intermetallic La2In3Al2 (C2/m) by r²SCAN → avg. Bader charge (La) 1.29 e, avg. Bader charge (In) -0.73 e, avg. Bader charge (Al) -0.19 e